When Al3AgLa3Ge2 in P-62m is calculated with PET-MAD-S 1.6 (machine-learned potential), the softest optical mode frequency at q = 0 (negative if unstable) is 53.11 cm-1.

We ran PET-OMAD-S (machine-learned potential) on InPtY2 in P4/mmm and found that its softest optical mode frequency at q = 0 (negative if unstable) is 73.58 cm-1.